Crystal, Space group, Functional, Result
triclinic KAg3Ru2(SO4)6, "P-1, No. 2", r2SCAN, conventional cell volume 509.4 Å³; number of atoms in the cell 36
orthorhombic VWN2, "Pmn21, No. 31", r2SCAN, cell volume 90.70 Å³; number of atoms in the cell 8